At the r²SCAN level, TiAuB (Cmcm, no. 63) shows an average partial charge on titanium by Bader partitioning of 1.53 e, an average partial charge on gold by Bader partitioning of -0.65 e and an average partial charge on boron by Bader partitioning of -0.89 e.
According to r²SCAN, Tl2Sb2OF10 (P2/c) has an average partial charge on thallium by Bader partitioning of 0.94 e, an average partial charge on antimony by Bader partitioning of 3.35 e, an average partial charge on oxygen by Bader partitioning of -1.25 e and an average partial charge on fluorine by Bader partitioning of -0.73 e.